{"formula": "CoRhTe6", "sg": "R-3", "xc": "DFT (r2SCAN)", "ρλ product along the least favorable axis [×10⁻¹⁶ Ω m²]": 29.1}
{"formula": "Hf2WPd", "sg": "P4/mmm", "xc": "DFT (r2SCAN)", "ρλ product along the least favorable axis [×10⁻¹⁶ Ω m²]": 17.4}
{"formula": "orthorhombic BaZn₅", "sg": "Pnma", "xc": "DFT (r2SCAN)", "ρλ product along the least favorable axis [×10⁻¹⁶ Ω m²]": 25.8}
{"formula": "tetragonal Sc₅Zr₄Ag", "sg": "P4/mmm", "xc": "DFT (r2SCAN)", "ρλ product along the least favorable axis [×10⁻¹⁶ Ω m²]": 28.8, "transport spin polarization [%]": -5}